## thallium iodide (Fm$\bar{3}$m)
derived from the RPA on a second structure type (on r²SCAN's orbitals) results
absolute value of the energy difference with respect to the sphalerite-type structure in the random-phase approximation: 187 meV atom⁻¹